layered perovskite Sr2VO4, Gd_V defect, 1 in 5 | BEEF-vdW | N(E) within ~0.4 eV of EF: 0.239 states/eV per atom | spin polarization near the Fermi level: 76.99 % | total magnetization of the cell: 9.836 μB | largest local magnetic moment (spin contribution): 6.720 μB
Ti3Nb2Si4 [#14] | r²SCAN | perceptual lightness L*: 76 | a* coordinate in CIELAB color space: 3 | colour coordinate b*: 5 | CIELAB chroma C*: 6